Simulation summary

DFT (PBEsol) gives orthorhombic Nb$_{2}$WCrN$_{4}$ (space group Amm2) (remark: another spin order may be lower) a net magnetic moment of 1.44 μB per formula unit.
r²SCAN+rVV10 predicts that tetragonal Cs$_{3}$Sn$_{2}$I$_{2}$Cl$_{5}$ (space group I4/mmm) has a net magnetic moment of 0.00 μB per formula unit.
DFT (PBEsol) predicts that LiSc3Au4 (space group Im-3m) has a net magnetic moment of 0.00 μB per formula unit.
r²SCAN+U+rVV10 gives trigonal TlCuMn$_{2}$Cl$_{8}$ (space group P$\bar{3}$) a net magnetic moment of 8.00 μB per formula unit.
HSE06+D3 predicts that trigonal PdS$_{2}$ (space group P$\bar{3}$m1) has a net magnetic moment of 0.00 μB per formula unit.
DFT (r2SCAN) gives trigonal CsMnNiCl$_{6}$ (space group P312) (remark: another spin order may be lower) a net magnetic moment of 6.00 μB per formula unit.
r²SCAN+rVV10 gives tetragonal Cs$_{2}$MgI$_{4}$ (space group I4/mmm) a net magnetic moment of 0.00 μB per formula unit.
DFT (r2SCAN) predicts that tetragonal Ti$_{3}$MoRu$_{3}$Co (space group P4mm) (remark: another spin order may be lower) has a net magnetic moment of 2.10 μB per formula unit.
r²SCAN+rVV10 gives Cs3AuTe2 (space group No. 72) a net magnetic moment of 0.00 μB per formula unit.
DFT (LDA) predicts that cubic NiFe (space group Pm$\bar{3}$m) has a net magnetic moment of 3.28 μB per formula unit.
DFT (r2SCAN) predicts that tetragonal Hf$_{3}$Ru$_{2}$ (space group I4/mmm) has a net magnetic moment of 0.00 μB per formula unit.
DFT (r2SCAN) predicts that Ba2FeGaO5 (space group Ima2) has a net magnetic moment of 0.00 μB per formula unit.